Simulation summary

Compound & Space group & Method & Onset of direct absorption at 1 per μm [eV] & Computed onset above band gap [eV] & Onset of direct absorption at 10 per μm [eV] & Direct absorption at 589 nm [per μm] & Efficiency of an ideal solar cell 0.5 μm thick by direct absorption [%] \\
\hline
hexagonal FrLuO$_2$ & P6$_3$/mmc, no. 194 & r²SCAN shifted to the HSE06 gap & 4.28 & 0.48 & 5.28 & 0.00 & 0.0 \\